DFT results

Q: What does HSE give for Ti$_{2}$Si$_{2}$O$_{7}$ (C2/m, No. 12)?
A: The E (HSE06) is 198 GPa, the shear modulus G is 75.1 GPa, the B (HSE06) is 179 GPa and the Poisson's ratio ν (polycrystalline) is 0.316.